Calculated properties

r2SCAN+U gives Fe<sub>2</sub>Ti<sub>8</sub>O<sub>19</sub> in Amm2, orthorhombic a cell volume of 636.8 Å³ and a number of formula units Z of 2. DFT-r2SCAN gives silver tetraiodobismuthate in Imma, orthorhombic a cell volume of 964.9 Å³, a number of formula units Z of 4 and a volume per atom of 40.20 Å³. rSCAN predicts that L10 FeNi has a cell volume of 22.23 Å³, a number of formula units Z of 1 and a volume per atom of 11.12 Å³. SevenNet-l3i5 (machine-learned potential) gives Mg<sub>3</sub>CdZn<sub>4</sub>O<sub>8</sub> in R-3m, rhombohedral a cell volume (hexagonal axes, 48 atoms) of 503.1 Å³. DFT-PBEsol gives cesium thallium trichloride in Fm-3m, cubic a cell volume of 1341 Å³ and a number of atoms in the cell of 40. r2SCAN+rVV10 gives BaSiO<sub>2</sub>Cl<sub>2</sub> in P6<sub>3</sub>/mmc, hexagonal a cell volume (Z = 8) of 1179 Å³. DFT-r2SCAN gives Ni9Ga2Al in P4/mmm a cell volume (12 atoms) of 132.5 Å³. DFT-PBE gives cadmium diarsenide in I4<sub>1</sub>22, tetragonal a cell volume (12 atoms) of 319.4 Å³ and a volume per atom of 26.61 Å³. DFT-r2SCAN gives PrZn2Al2 in I4/mmm a cell volume of 192.2 Å³ and a number of formula units Z of 2. DFT-r2SCAN gives CuIn<sub>5</sub>S<sub>4</sub>Se<sub>4</sub> in Cmm2, orthorhombic a cell volume (Z = 2) of 743.3 Å³ and a volume per atom of 26.55 Å³. rev-vdW-DF2 gives Sr<sub>2</sub>Bi<sub>2</sub>Se<sub>5</sub> in P-3m1, trigonal a cell volume (9 atoms) of 267.4 Å³. DFT (LDA) gives Sc4GeTe7 in P-3m1 a cell volume (Z = 1) of 332.4 Å³. DFT-PBEsol gives indium(II) sulfide in Pnma, orthorhombic a cell volume (Z = 4) of 186.2 Å³. HSEsol predicts that GdRh in Pm-3m has a cell volume of 39.92 Å³ and a number of atoms in the cell of 2. r2SCAN+rVV10 gives La6Al2SiSe14 in P3 a cell volume (Z = 1) of 603.5 Å³. PET-OMAD-S (machine-learned potential) predicts that Pd<sub>3</sub>TeS<sub>2</sub> in R32, rhombohedral has a cell volume (hexagonal axes, Z = 6) of 633.6 Å³.